HSE06 run on TlInP2S6 (#4) finished: ⟨d_NN⟩ (In site, 5-fold coordination) = 2.585 Å